{"compound": "Sn₆AsP₂Se₆", "space_group": "C2/m, monoclinic", "method": "PET-MAD-S 1.6 (machine-learned potential)", "remark": "doubtful: it includes the strain energy of another functional's geometry", "energy relative to the composition-weighted average of Sn₂PSe₂ and Sn₂AsSe₂ in their R-3m forms [meV/atom]": 1.921}